{"formula": "ScZnGa6", "sg": "No. 65", "xc": "r2SCAN", "Sc 3d contribution to N(E_F) in states per eV per Sc atom": 0.50, "Zn 3d contribution to N(E_F) in states per eV per Zn atom": 0.012, "Ga 4s contribution to N(E_F) in states per eV per Ga atom": 0.095, "Ga 4p contribution to N(E_F) in states per eV per Ga atom": 0.23}
{"formula": "Y2AuAl2", "sg": "No. 127", "xc": "r2SCAN", "Y 4d contribution to N(E_F) in states per eV per Y atom": 1.08, "Au 5d contribution to N(E_F) in states per eV per Au atom": 0.076, "Al 3p contribution to N(E_F) in states per eV per Al atom": 0.32}
{"formula": "Ag5AuTe6", "sg": "No. 2", "xc": "r2SCAN+rVV10", "Ag 4d contribution to N(E_F) in states per eV per Ag atom": 0.11, "Au 5d contribution to N(E_F) in states per eV per Au atom": 0.089, "Te 5s contribution to N(E_F) in states per eV per Te atom": 0.012, "Te 5p contribution to N(E_F) in states per eV per Te atom": 0.50}
{"formula": "Sm3Bi7", "sg": "No. 71", "xc": "r2SCAN+rVV10", "Sm 5d contribution to N(E_F) in states per eV per Sm atom": 0.42, "Bi 6s contribution to N(E_F) in states per eV per Bi atom": 0.036, "Bi 6p contribution to N(E_F) in states per eV per Bi atom": 0.54}
{"formula": "isoferroplatinum (FePt3)", "xc": "r2SCAN", "Fe 3d contribution to N(E_F) in states per eV per Fe atom": 0.43, "Pt 5d contribution to N(E_F) in states per eV per Pt atom": 0.76}
{"formula": "Ti3VMo4", "sg": "Immm", "xc": "r2SCAN", "Ti 3d contribution to N(E_F) in states per eV per Ti atom": 1.27, "V 3d contribution to N(E_F) in states per eV per V atom": 1.65, "Mo 4d contribution to N(E_F) in states per eV per Mo atom": 0.61}
{"formula": "Zr4AlSn", "sg": "I422", "xc": "r2SCAN", "Zr 4d contribution to N(E_F) in states per eV per Zr atom": 0.89, "Al 3p contribution to N(E_F) in states per eV per Al atom": 0.37, "Sn 5s contribution to N(E_F) in states per eV per Sn atom": 0.007, "Sn 5p contribution to N(E_F) in states per eV per Sn atom": 0.16}
{"formula": "MgTiCo2", "sg": "No. 225", "xc": "r2SCAN", "Ti 3d contribution to N(E_F) in states per eV per Ti atom": 0.46, "Co 3d contribution to N(E_F) in states per eV per Co atom": 0.24}